Task: estimate the r2SCAN result for Ti3Nb3Ge2 (R32) (remark: metallic, and in good metals electrons carry most of the heat).
Answer: Pugh's ratio B/G 2.67, longitudinal acoustic velocity 5.72 km s⁻¹, transverse sound velocity 2.86 km s⁻¹, average sound speed v_avg 3.21 km s⁻¹, Debye temperature T_D 375 K and κ_L,min 0.98 W/m·K

Q: What does r2SCAN give for orthorhombic IrPtZn6 (Pmm2, no. 25)?
A: The N(E_F) is 0.29 per eV per atom.

Q: What does r2SCAN give for rhombohedral BaRh12P6 (R-3m, no. 166)?
A: The real permittivity ε′ at 633 nm is 4.3 and the ε_2 at 633 nm is 18.

Task: estimate the r2SCAN with spin–orbit coupling result for orthorhombic BaMnF4 (Cmc21, no. 36).
Answer: magneto-crystalline anisotropy energy density K_MCA 0.0031 MJ/m³ and E_MAE 0.0019 meV per magnetic atom

Task: estimate the r2SCAN+rVV10 result for monoclinic AuSiNS (P21/c, no. 14).
Answer: atomic volume 16.7 Å^3/atom

Q: What does r2SCAN with HSE06 band edges give for the O self-interstitial in rhombohedral Ba4Nb2TeO12 (R3m, no. 160) (remark: further charges may be stable)?
A: The zero-phonon energy for hole capture at a centre of charge -2 is 2.51 eV and the classical barrier height E_b for nonradiative h⁺ capture at q = -2 is 0.07 eV.

Q: What does r2SCAN give for tetragonal VFe2Zn (P4/mmm, no. 123)?
A: The EFG tensor eigenvalue V_zz for Zn is -1.49 ×10²¹ V/m², the quadrupole asymmetry parameter for zinc is 0.00, the Zn quadrupolar coupling constant C_Q (absolute value) is 4.41 MHz and the Zn NQR frequency ν_NQR (highest line) is 1.32 MHz.

Task: estimate the r2SCAN+rVV10 result for monoclinic La6SiBi2Te3 (C2/m, no. 12).
Answer: atomic volume 34.2 Å^3/atom

Q: What does r2SCAN give for tetragonal Hf2Ni2Ga (P4/mbm, no. 127)?
A: The N(E_F) is 0.56 per eV per atom.

Q: What does PBEsol give for monoclinic ordered CdI1.5Cl1.5 (C2, no. 5) (ε_biax = +1% in the (001) plane)?
A: The minimum optical phonon frequency ω_min at the Γ point (imaginary modes negative) is 21.27 cm⁻¹, the mean high-frequency relative permittivity is 3.308 and the long-wavelength refractive index n_∞ averaged over polarisation directions is 1.819.

Q: What does PBEsol give for cubic ZrPt2In (Pm-3m, no. 221)?
A: The ΔE_f is -0.78 eV atom⁻¹.

Q: What does r2SCAN+rVV10 give for triclinic Zn(HF)2(AsF6)2 (P-1, no. 2)?
A: The atomic volume is 11.7 Å^3/atom.

Q: What does r2SCAN with HSE06 band edges give for a C substitutional on O in orthorhombic Zn2GaO2N (Cmc21, no. 36) (remark: further charges may be stable)?
A: The ε(1-/0) − E_v is 1.98 eV and the E_c − ε(1-/0) is 0.66 eV.

Q: What does r2SCAN+rVV10 shifted to the HSE06 gap give for trigonal TlAgICl (P3m1, no. 156)?
A: The direct absorption edge (α = 1 μm⁻¹) is 3.17 eV, the calculated offset of the absorption onset above the band gap is 0.02 eV, the direct absorption edge (α = 10 μm⁻¹) is 4.09 eV, the direct optical absorption coefficient α at λ = 589 nm is 0.00 per μm and the theoretical maximum power conversion efficiency of a 0.5 μm thick solar cell from direct absorption is 3.0 %.

Q: What does HSE06 give for monoclinic KNaAgP (P21/m, no. 11)?
A: The calculated VBM–CBM gap is 1.50 eV.

Task: estimate the r2SCAN with HSE06 band edges result for a Ca vacancy in monoclinic CaAl2O4 (P21/m, no. 11).
Answer: ε(2-/1-) − E_v 1.84 eV and E_c − ε(2-/1-) 5.04 eV